DFT results

AlMnB (C2/m), +3.6% equibiaxial strain in (001)
functional: DFT-r2SCAN
d_max from Al to its first coordination shell: 2.183 Å
relative change in the (001) interplanar spacing: -2.764 %

Al2NP (Pmc21)
functional: DFT-r2SCAN
d_max from Al to its first coordination shell: 1.981 Å

FeAl5V2 (Cmmm), at a pressure of 2.5 GPa
functional: DFT-PBEsol
d_max from Al to its first coordination shell: 2.743 Å
change in cell volume: -1.848 %